DFT results

Compound, Space group, Case, Method, Remark, Result
Sn2AsSe4, #9, -, r²SCAN+rVV10, -, N_5s(EF) of Sn in states/(eV·Sn atom) 0.10; N_5p(EF) of Sn in states/(eV·Sn atom) 0.037; N_4s(EF) of As in states/(eV·As atom) 0.014; N_4p(EF) of As in states/(eV·As atom) 0.027; N_4p(EF) of Se in states/(eV·Se atom) 0.12
Ba2IrGa, #160, -, r²SCAN+rVV10, -, Bader volume averaged over Ba sites 46.2 Å3; Bader volume averaged over Ir sites 32.3 Å3; Bader volume averaged over Ga sites 20.1 Å3
Cd2Sn2SbP3, #5, -, r²SCAN+rVV10 and r²SCAN, -, αe 0.064; electron polaron stabilization energy 2.2 meV; electron polaron effective mass 0.051 m_e; Fröhlich coupling constant α for holes 0.146; polaron binding energy for holes 5.0 meV; ⟨ħω_LO⟩ 34 meV
Nd2NCl3, #60, -, r2SCAN, -, highest infrared-active longitudinal optical mode frequency 569 cm⁻¹
BaNiPu2N4, #63, -, r2SCAN, -, magnetisation μ0M 0.58 T; spin polarization P at the Fermi energy 100 %
Sr3Ca2Si2N6, #15, -, r2SCAN, -, conduction-band effective mass along b 0.44 m_e; electron effective mass along a direction 19° from [10−1] 0.50 m_e; electron effective mass along a direction 4° from [101] 0.53 m_e
La3Zn7Ga4, #12, -, r2SCAN, -, Bader volume averaged over La sites 22.2 Å3; Bader volume averaged over Zn sites 18.0 Å3; Bader volume averaged over Ga sites 20.6 Å3
Eu2FeH6, #225, "biaxially strained by +1% in the (001) plane, cell otherwise fixed", MACE-MPA-0 (machine-learned potential), -, E(ε) − E(0) 1.085 meV atom⁻¹; average in-plane stress (σxx + σyy)/2 (tensile > 0) 1.616 GPa
spinel Y2MgS4, #227, -, r2SCAN, -, net spin moment 0.00 μB/atom
Ba8In3Ga2, #65, -, r2SCAN, -, average volume per atom 44.7 Å³ per atom
Mg4LaAg, #123, -, MACE-MPA-0 (machine-learned potential), -, formation energy -0.10 eV per atom
CdZn2O3, #157, -, PET-OMAD-S (machine-learned potential), -, average κL at 300 K 8.381 W/(m·K); κ_lat ⊥ c at 300 K 8.577 W/(m·K); lattice thermal conductivity parallel to c (300 K) 7.991 W/(m·K); average lattice thermal conductivity of the isotopically pure crystal at 300 K 8.747 W/(m·K)
Ba2Mg6Al3, #189, -, r2SCAN, -, bare Drude plasma energy 3.16 eV; smallest principal Drude plasma energy ħω_p 2.32 eV; energy of the lowest-lying plasmon 10.32 eV; plasmonic quality factor −ε1/ε2 at 633 nm 0.15; solar-weighted absorptance of an optically thick sample 38 %; T_vis of a 10 nm film 28 %
Rb2K2HgP2, R-3m, -, LDA (VWN), -, computed lowest direct bandgap 0.757 eV
Sr5In2Bi6, #55, -, r²SCAN+rVV10, -, average volume per atom 35.4 Å³ per atom
Hf2ZrSnS8, #6, "2D sheet, 1 ML", TM, doubtful: it includes the strain energy of another functional's geometry, formation energy -1.33 eV per atom
SrCaBi2, #123, -, r²SCAN+rVV10, -, average volume per atom 32.2 Å³ per atom
Sr2MnO3, #71, -0.5% uniaxial strain parallel to [010], r2SCAN, -, electronic DOS in a window of about ±0.2 eV centered on the Fermi energy 0.107 states/eV per atom; spin polarization P close to the Fermi level 5.35 %; largest single-site spin moment (m_max) 3.201 μB; E(ε) − E(0) 0.283 meV atom⁻¹; axial stress under uniaxial loading (tensile positive) -1.051 GPa
HfSiO4(100)/Ag(001) interface, -, -, r²SCAN+rVV10, this method failed a lab check: a work of adhesion's change between two substrates, interfacial work of separation 0.72 J/m2; adhesion work (no more than twice the surface energy of the metal) 0.72 J/m2; wetting angle θ 116 °
MnHPO3, #14, -, r²SCAN+U, -, formation energy -1.97 eV per atom
CuAuF4, #2, -, r2SCAN, -, B/G 2.18; P-wave velocity VP 3.04 km/s; transverse acoustic velocity 1.62 km/s; mean acoustic wave velocity 1.81 km/s; Debye temperature TD 224 K; minimum phonon thermal conductivity 0.60 W/(m·K)
LiSrP, P63/mmc, -, "PBEsol, with HSE06's band energies", -, "relative contribution of acoustic phonons to the resistivity for conduction electrons, to the nearest 5 per cent 5 %; electron transport lifetime τtr 13 fs; mobility of electrons along the most favourable axis, calculated with full matrix elements 60 cm²/(V s); n-type Seebeck coefficient magnitude predicted by that model for 10¹⁸ carriers/cm³ 490 μV/K; HSE06 electron DOS effective mass 1.33 m_e; basal-plane electron mobility (tetragonal, trigonal or hexagonal crystal) 60 cm²/(V s)"
MgHgSn2As4, #82, "substitutional O on the As site, in the growth environment that most promotes this defect", r²SCAN+rVV10 with HSE06 band edges, -, formation energy with the Fermi level at midgap 2.69 eV
silver phosphate (Ag3PO4), #161, -, r2SCAN, -, bulk modulus of elasticity 81.0 GPa
In3AlAs4, #215, "antisite Al on the In sublattice, in the growth environment that most promotes this defect", r²SCAN+rVV10 with HSE06 band edges, -, formation energy with the Fermi level at midgap 0.06 eV
FeRuTe4, #10, T/K = 600, r2SCAN, -, phononic part of the thermal conductivity for heat flow along the crystallographic a axis 8.9 W/(m·K); b-direction phonon thermal conductivity kph 9.6 W/(m·K); lattice part of the thermal conductivity along c 8.2 W/(m·K)
Y4Bi2PTe, #10, -, r²SCAN+rVV10, -, bulk modulus B0 69 GPa
SrZnSbF, #129, T/K = 300, r2SCAN, "These force constants put the top of the spectrum at 290 cm⁻¹, where frozen waves give 316, so the fit is doubtful", phononic part of the thermal conductivity for heat flow along the crystallographic a axis 3.1 W/(m·K); b-direction phonon thermal conductivity kph 3.1 W/(m·K); lattice part of the thermal conductivity along c 1.2 W/(m·K)
Cu(111) on Ta2O5(110) (B-type pentoxide structure), -, -, r²SCAN+rVV10, this method failed a lab check: a work of adhesion's change between two substrates, interfacial work of separation 1.04 J/m2; adhesion work (no more than twice the surface energy of the metal) 1.04 J/m2; wetting angle θ 116 °
Ta3Ga2, #127, (310) facet, r2SCAN, -, vacuum work function 4.34 eV
HfIrSn, #189, -, r2SCAN, -, percent a-axis strain at 1% volumetric strain 0.26; percentage change in lattice constant c for a volume change of 1% 0.47
BaCa4Cu2N4, #130, T/K = 600, r2SCAN, -, phonon frequency below which 50% of the heat is carried 51 cm⁻¹; phonon frequency below which 90% of the heat is carried 166 cm⁻¹